Simulation summary

crystal, space group, case, method, remark, result
wurtzite GaN, "P6_3mc, No. 186", S–vacancy defect pair (S_{N}–Va_{N}), r2SCAN, -, transition level above valence band (+2/+1) 1.73 eV; transition level above valence band (+1/0) 1.95 eV
diopside (CaMgSi2O6), C2/c, Mg vacancy, DD-RSH-CAM, -, transition level above valence band (+2/+1) 2.29 eV; transition level below conduction band (+2/+1) 6.95 eV; transition level above valence band (-1/-2) 3.40 eV; transition level below conduction band (-1/-2) 5.84 eV
SrSn(PO4)2, C2/c, Li on Sr's site, DD-RSH-CAM, further charges may be stable, transition level above valence band (0/-1) 2.59 eV; transition level below conduction band (0/-1) 5.79 eV
K3BAs2, C2/c, B vacancy, HSE06, -, transition level above valence band (+1/0) 0.61 eV; transition level below conduction band (+1/0) 1.50 eV; transition level above valence band (0/-1) 1.29 eV; transition level below conduction band (0/-1) 0.82 eV
CdIn2GeAs4, "I-42m, No. 121", C replacing As (C_{As}), r2SCAN+rVV10 with HSE06 band edges, -, transition level above valence band (0/-1) 0.02 eV; transition level below conduction band (0/-1) 0.45 eV
Ag2CdGeS4, "Pmn2_1, No. 31", "N replacing S (N_{S}), Wyck. 2a, frac. coords. 0 0.38 0.87", HSE06, -, transition level above valence band (0/-1) 0.67 eV; transition level below conduction band (0/-1) 1.09 eV
Ba2LaSbO6, "R-3, No. 148", Mn replacing Sb (Mn_{Sb}), HSE06, further charges may be stable, transition level above valence band (+2/0) 0.51 eV; transition level below conduction band (+2/0) 5.34 eV; transition level above valence band (0/-1) 0.78 eV; transition level below conduction band (0/-1) 5.07 eV; transition level above valence band (-1/-2) 3.39 eV; transition level below conduction band (-1/-2) 2.46 eV
amorphous La40O60, -, "interstitial K (K_{i}), site average", HSE06, this method failed its lab check; a learned potential made the glass; the carrier often lies away from the defect, transition level above valence band (+1/0) 4.05 eV; transition level below conduction band (+1/0) 0.70 eV
m-ZrO2, -, Sc–Si defect pair (Sc_{Zr}–Si_{Zr}), HSE06, the host may rearrange around Sc_Zr–Si_Zr(+1); the host may rearrange around Sc_Zr–Si_Zr(+2), transition level above valence band (+2/+1) 0.37 eV; transition level below conduction band (+2/+1) 4.84 eV
amorphous Si42.86N57.14 (at.%), -, "vanadium replacing Si, site average", HSE06, this method failed its lab check in oxides; a learned potential made the glass; the carrier often lies away from the defect, transition level above valence band (-1/-2) 3.36 eV; transition level below conduction band (-1/-2) 0.84 eV
ZrSiO4, "I4_1/amd, No. 141", La–H defect pair (La_{Zr}–H_{i}), PBE0, -, transition level above valence band (+2/0) 0.55 eV; transition level above valence band (0/-2) 5.37 eV
tetragonal HfO2, -, N replacing O (N_{O}), r2SCAN with HSE06 band edges, further charges may be stable, transition level above valence band (+3/+1) 1.94 eV; transition level below conduction band (+3/+1) 4.42 eV; transition level above valence band (+1/-1) 2.31 eV; transition level below conduction band (+1/-1) 4.06 eV
BaSr2MgSi2O8, "P-3m1, No. 164", "F replacing O (F_{O}), Wyckoff 2d, x = 1/3, y = 2/3, z = 1.0", DD-RSH-CAM, -, transition level above valence band (+1/-1) 6.68 eV; transition level below conduction band (+1/-1) 1.87 eV
HfS3, "Cmcm, No. 63", "F replacing S (F_{S}), direct coordinates 0 0.72 0.25, Wyckoff symbol 4c", DD-RSH-CAM, -, transition level above valence band (+1/-1) 1.62 eV; transition level below conduction band (+1/-1) 0.48 eV
Mg3V2O8, "R-3m, No. 166", vacant Mg site (Va_{Mg}), r2SCAN with HSE06 band edges, further charges may be stable, transition level above valence band (+2/0) 0.78 eV; transition level below conduction band (+2/0) 4.20 eV; transition level above valence band (0/-1) 1.27 eV; transition level below conduction band (0/-1) 3.71 eV; transition level above valence band (-1/-2) 1.37 eV; transition level below conduction band (-1/-2) 3.61 eV
NiAs-type MgTe, P63/mmc, Sm on Mg's site, HSE06, 4f levels left out, transition level above valence band (+1/0) 1.50 eV; transition level below conduction band (+1/0) 0.01 eV